First-principles data

| compound | space group | theory | E_above_hull [meV atom⁻¹] | cohesive energy [eV per atom] | N(EF) [per eV per atom] | bare Sommerfeld coefficient [mJ/(mol K²)] | volumetric mass density [g/cm³] | formation energy per atom including spin-orbit coupling [eV per atom] |
|---|---|---|---|---|---|---|---|---|
| Pd8GaSb2 | C2/m | DFT-r2SCAN | 37 | 4.15 | 0.36 | 9.2 | 10.76 | -0.442 |